monoclinic Ge(TeO3)2 (P21/c), Te-site Cr; r²SCAN with HSE06 band edges; charge-state transition level (2-/1-) referenced to the VBM: 4.65 eV; charge-state transition level (2-/1-) under the CBM: 0.73 eV
trigonal BaAg2S2 (P-3m1), S-site Cl; HSE06; charge-state transition level (0/1+) referenced to the VBM: 1.95 eV; charge-state transition level (0/1+) under the CBM: 0.01 eV
M'-YTaO4 (P2/c), Ta on Y's site; DD-RSH-CAM; charge-state transition level (1+/2+) referenced to the VBM: 4.50 eV; charge-state transition level (1+/2+) under the CBM: 2.43 eV; charge-state transition level (0/1+) referenced to the VBM: 5.45 eV; charge-state transition level (0/1+) under the CBM: 1.48 eV; charge-state transition level (1-/0) referenced to the VBM: 5.88 eV; charge-state transition level (1-/0) under the CBM: 1.05 eV
tetragonal AgGaS2, S self-interstitial; DD-RSH-CAM; charge-state transition level (0/1+) referenced to the VBM: 0.69 eV; charge-state transition level (0/1+) under the CBM: 2.14 eV